Q: What does MACE-MPA-0 (machine-learned potential) give for CaBe2P2 (P-3m1)?
A: The cell volume (Z = 1) is 80.09 Å³ and the volume per atom is 16.02 Å³.

Task: estimate the PBEsol+U result for Sc2ZrO (P6_3/mmc).
Answer: cell volume 134.7 Å³, number of atoms in the cell 8 and volume per atom 16.84 Å³

Task: estimate the PBEsol result for NaBiHf2O6 (I-42m).
Answer: cell volume 259.7 Å³ and number of atoms in the cell 20

Q: What does r2SCAN give for Ti2SiO6 (P-1)?
A: The cell volume (Z = 2) is 194.0 Å³.

Q: What does r2SCAN give for MnPdCuIn (F-43m)?
A: The cell volume (16 atoms) is 249.3 Å³.

Q: What does AM05 give for NbB4 (C2/m)?
A: The cell volume (Z = 2) is 89.21 Å³.

Q: What does r2SCAN give for CdY3N (Pm-3m)?
A: The cell volume (5 atoms) is 112.2 Å³ and the volume per atom is 22.44 Å³.

Q: What does SevenNet-0 (machine-learned potential) give for HfSn2SiO8 (Pmm2)?
A: The cell volume is 275.3 Å³, the number of formula units Z is 2 and the volume per atom is 11.47 Å³.

Task: estimate the PBEsol result for PtCo7 (P-6m2).
Answer: cell volume (Z = 1) 88.56 Å³ and volume per atom 11.07 Å³

Q: What does PBEsol give for IrPt (R-3m)?
A: The cell volume (hexagonal axes, Z = 3) is 87.20 Å³.

Q: What does mBEEF give for Cs2Ca2AsP (P4mm)?
A: The cell volume is 222.4 Å³ and the number of atoms in the cell is 6.

Q: What does vdW-DF3-opt1 give for Al3PAs2 (I-4m2)?
A: The cell volume is 265.3 Å³ and the number of atoms in the cell is 12.

Task: estimate the r²SCAN+rVV10 result for CaLa3SnSe3 (Pm-3m).
Answer: cell volume (8 atoms) 239.1 Å³

Q: What does r²SCAN+U give for TiVO3 (R-3)?
A: The cell volume (hexagonal axes, 30 atoms) is 314.7 Å³ and the volume per atom is 10.49 Å³.

Task: estimate the r2SCAN result for Y4PSeS2 (P2/m).
Answer: cell volume 178.3 Å³ and number of formula units Z 1

Task: estimate the LAK result for LaPdSi (P-6m2).
Answer: cell volume 70.13 Å³ and number of formula units Z 1